Computed values

formula & symmetry & method & result & experimental value \\
\hline
monoclinic RbIn$_{2}$TaCl$_{8}$ & P2/m, #10 & r2SCAN+rVV10 & calculated E$_{g}$^dir 1.13 eV; calculated fundamental gap including spin–orbit effects 1.04 eV & - \\
trigonal Gd$_{2}$H$_{2}$I$_{3}$Br & P3m1, #156 & HSE & calculated E$_{g}$^dir 3.99 eV; calculated fundamental gap including spin–orbit effects 3.57 eV & - \\
triclinic PuVF$_{6}$ & P$\bar{1}$, #2 & r2SCAN+U & calculated E$_{g}$^dir 0.56 eV; calculated fundamental gap including spin–orbit effects 0.18 eV & - \\
triclinic KEu(SO$_{4}$)F & P$\bar{1}$, #2 & HSE & calculated E$_{g}$^dir 3.15 eV & - \\
orthorhombic BaYCuSeS$_{2}$ & Cmcm, #63 & HSE & calculated E$_{g}$^dir 2.18 eV; calculated fundamental gap including spin–orbit effects 1.97 eV & - \\
ZnGeAsP & I212121 & HSEsol & calculated E$_{g}$^dir 1.72 eV; calculated fundamental gap including spin–orbit effects 1.58 eV; mass density 4.87 g/cc; decomposition energy (negative if stable) 7 meV per atom & - \\
hexagonal SrBi$_{2}$O$_{6}$ & P6$_{3}$/mcm, #193 & HSE & calculated E$_{g}$^dir 2.87 eV; calculated fundamental gap including spin–orbit effects 2.63 eV; calculated smallest same-k valence-to-conduction gap with SOC 2.89 eV & SrBi2O6 (P-31m): optical gap 2.0 eV (diffuse reflectance) \\
cinnabar (HgS) & P3221 & HSE & calculated E$_{g}$^dir 2.26 eV & band gap 2.0 eV (α (cinnabar, hexagonal)) \\
chalcopyrite ZnGeAs$_{2}$ & - & HSE & calculated E$_{g}$^dir 1.04 eV; calculated fundamental gap including spin–orbit effects 0.95 eV & band gap 1.15 eV, band gap 1.15 eV (chalcopyrite, at Γ) \\
monoclinic PbIn$_{2}$NpBr$_{8}$ & P2/m, #10 & r2SCAN+U & calculated E$_{g}$^dir 0.63 eV; calculated fundamental gap including spin–orbit effects 0.59 eV & - \\
Li2CuN & Pnma & HSE & calculated E$_{g}$^dir 1.19 eV; calculated fundamental gap including spin–orbit effects 0.83 eV & - \\
monoclinic Eu$_{2}$W$_{3}$O$_{12}$ & C2/c, #15 & HSE & calculated E$_{g}$^dir 3.31 eV & - \\